At the r2SCAN meta-GGA level, ZnSiAsP (I212121) shows a compression modulus of 85 GPa.
According to r2SCAN meta-GGA, orthorhombic Sm2ReC2 (Pnma, #62) has a compression modulus of 122 GPa.